At the Boltzmann equation in PET-MAD, on a structure that the potential relaxed and DFT didn't level, Ca2ZnN2 [I4/mmm] (temperature: 300) shows a relative coherence contribution to the lattice thermal conductivity at 300 K (BTE, machine-learned potential) of 3 %, a relative weight of the four-phonon channel in the scattering of phonons that carry heat, from MLIP-based Boltzmann transport at 300 K of 7 % and a Λ50 at 300 K (phonon BTE, MLIP) of 21.3 nm.